Within r2SCAN meta-GGA, LiErW2O8 (space group P2/c) (at 300 K) is found to have a percentage ratio of third-order to harmonic forces under classical thermal sampling of 14, a % of heat-carrying phonon scattering from 4ph processes of 10 and a tunnelling contribution as a percentage of thermal conductivity of 26. Within EV93, C₁₈H₈B₂N₄O₄ (space group P1̄) (under 2 GPa pressure) is found to have a calculated minimum direct energy gap of 0.812 eV. Within r2SCAN+rVV10 shifted to the HSE06 gap, W2MoTe2S4 (space group P3m1) is found to have a calculated excess of the optical onset over the energy gap of 1.04 eV, an optical absorption coefficient for vertical transitions at a wavelength of 589 nm of 23 per μm and an ideal PCE at 0.5 μm absorber thickness (direct transitions only) of 0.3 %. Within r2SCAN meta-GGA, La₃Al₄Sn₂ (space group C2/m) is found to have a number of electrons in occupied 5s states per Sn atom of 1.2, a centre of gravity of the occupied Sn 5s states with respect to the Fermi energy of -8.16 eV, a number of electrons in occupied 5p states per Sn atom of 2.8 and a centre of gravity of the occupied Sn 5p states with respect to the Fermi energy of -2.72 eV. A (112̄0) slab of Zr₄InGeN₂ (space group P6̄m2) (4.9 Å thick film) was studied in r2SCAN+SOC (remark: doubtful: it includes the strain energy of another functional's geometry), where its surface energy γ equals 1.68 J m⁻². C₆H₁₈Cl₂N₆Pt (space group P2₁/c) was studied in r2SCAN+rVV10, where its number of electrons in occupied 5d states per Pt atom equals 8.5, its band center ε_5d − E_VBM of occupied Pt states equals -1.93 eV, its number of electrons in occupied 2p states per C atom equals 2.7, its band center ε_2p − E_VBM of occupied C states equals -6.20 eV, its number of electrons in occupied 2p states per N atom equals 3.7 and its band center ε_2p − E_VBM of occupied N states equals -5.43 eV. Within r2SCAN meta-GGA, Ca₂RuCu₃Ga₄ (space group P4̄m2) is found to have a spectral extent of optical hyperbolicity of 0.00 eV and an avg. Im ε_inter for λ from 800 to 2500 nm of 42. ZrTa₂C₂ (space group P3̄m1) was studied in r2SCAN meta-GGA, where its density equals 11.61 g cm⁻³, its energy relative to competing phases equals 106 meV per atom, its energy of cohesion equals 8.08 eV atom⁻¹ and its DOS(E_F) equals 0.33 per eV per atom.